1. CaHfGeO5 (C2/c, #15), (001) in-plane biaxial strain of +1%: PBEsol direction-averaged optical dielectric constant 3.835, zero-frequency electronic refractive index (directional average) 1.958
2. NaBC (P63/mmc, #194), (0001) in-plane biaxial strain of -3%: r2SCAN+D3(BJ)-ATM (remark: doubtful) direction-averaged optical dielectric constant 7.586, zero-frequency electronic refractive index (directional average) 2.754
3. ordered SiTe1.5S0.5 (C2, #5): PBEsol (remark: doubtful) direction-averaged optical dielectric constant 9.041, zero-frequency electronic refractive index (directional average) 3.007
4. La4C4S3O (Cm, #8): r2SCAN+D3(BJ) direction-averaged optical dielectric constant 5.326, zero-frequency electronic refractive index (directional average) 2.308
5. MgSnP2 (I-42d, #122), uniaxial [110] strain of +2.4%: PBEsol (remark: doubtful) direction-averaged optical dielectric constant 9.500, zero-frequency electronic refractive index (directional average) 3.082
6. CaClBr (P21/m): r²SCAN direction-averaged optical dielectric constant 3.031, zero-frequency electronic refractive index (directional average) 1.741
7. BeZnGe2As4 (I-4, #82): PBEsol (remark: doubtful) direction-averaged optical dielectric constant 14.60, zero-frequency electronic refractive index (directional average) 3.821
8. BeHg2Zn2S5 (R3m, #160): PBEsol (remark: doubtful) direction-averaged optical dielectric constant 7.575, lattice thermal conductivity (κxx + κyy + κzz)/3 at room temperature 2.002 W/m-K, lattice contribution to the thermal conductivity normal to the c axis at room temperature 2.702 W/m-K, κL along the c axis at room temperature 0.600 W/m-K, average κL at room temperature (isotopically pure) 2.047 W/m-K, zero-frequency electronic refractive index (directional average) 2.752
9. Mg2SO (Cmmm, #65): PBEsol direction-averaged optical dielectric constant 3.763, zero-frequency electronic refractive index (directional average) 1.940
10. Sr2TlTaO6 (Fm-3m): r²SCAN direction-averaged optical dielectric constant 4.472, zero-frequency electronic refractive index (directional average) 2.115, signed birefringence (nε − nω) 0.000
11. NaCuC2 (P4/mmm, #123): PBEsol (remark: doubtful) direction-averaged optical dielectric constant 4.791, zero-frequency electronic refractive index (directional average) 2.189
12. ZnCdHfO4 (Amm2, #38): PBEsol direction-averaged optical dielectric constant 4.969, zero-frequency electronic refractive index (directional average) 2.229
13. LiZrRuBi (F-43m, #216): PBEsol (remark: doubtful) direction-averaged optical dielectric constant 20.55, zero-frequency electronic refractive index (directional average) 4.534
14. Rb2CdSnTe4 (I-42m, #121): PBEsol (remark: doubtful) direction-averaged optical dielectric constant 7.939, zero-frequency electronic refractive index (directional average) 2.818
15. LiCd2AlSe4 (I-4, #82), under 2 GPa pressure: HLE16 direction-averaged optical dielectric constant 4.576, zero-frequency electronic refractive index (directional average) 2.139, signed birefringence (nε − nω) -0.029
16. MgZn2O3 (P3m1, #156), uniaxial [11-20] strain of -1.2%: PBEsol (remark: doubtful) direction-averaged optical dielectric constant 4.254, zero-frequency electronic refractive index (directional average) 2.062
17. Sc3In3Al2N8 (P2/m, #10): PBEsol direction-averaged optical dielectric constant 8.486, zero-frequency electronic refractive index (directional average) 2.913
18. Hf3PbO8 (P-43m): LDA direction-averaged optical dielectric constant 5.807, zero-frequency electronic refractive index (directional average) 2.410, signed birefringence (nε − nω) 0.000
19. Ba2CdWO6 (I4/m, #87): PBEsol direction-averaged optical dielectric constant 4.925, zero-frequency electronic refractive index (directional average) 2.219, signed birefringence (nε − nω) 0.011
20. Mg6SeTe5 (R3, #146): r2SCAN+D3(BJ) direction-averaged optical dielectric constant 4.871, zero-frequency electronic refractive index (directional average) 2.207, signed birefringence (nε − nω) 0.024
21. MgZnCdSeTe2 (C2, #5): r²SCAN direction-averaged optical dielectric constant 6.391, zero-frequency electronic refractive index (directional average) 2.528
22. Ba2ZnO2ClBr (I4mm, #107): LDA direction-averaged optical dielectric constant 4.193, zero-frequency electronic refractive index (directional average) 2.048, signed birefringence (nε − nω) -0.040
23. Ca2H3Cl (P-3m1, #164): PBEsol (remark: doubtful: it relaxed to a cell whose proportions differ from the given one's by over 8%) direction-averaged optical dielectric constant 4.980, zero-frequency electronic refractive index (directional average) 2.232, signed birefringence (nε − nω) -0.225
24. K2HfF4BrCl (Cm, #8), under 6 GPa pressure: EV93 direction-averaged optical dielectric constant 2.644, zero-frequency electronic refractive index (directional average) 1.626